Calculated properties

## Bi4SeS5 [C2/m, no. 12], gallium in an interstitial position (Ga_i)
a hydrogen-like model (on r2SCAN+rVV10's band mass) results
remark: a hydrogen-like estimate
donor level below the CBM: 0.00 eV